Computed values

[r2SCAN+rVV10] ordered MgTe0.8S0.2 in P3m1, no. 156: volume = 31.1 Å³ per atom
[r2SCAN] Pt2Sn2SeS in P21, no. 4: volume = 20.3 Å³ per atom
[PBEsol] NiAs-type beryllium selenide: volume = 14.5 Å³ per atom
[r2SCAN+rVV10] ZrMoSe4 in C2/m, no. 12: volume = 23.6 Å³ per atom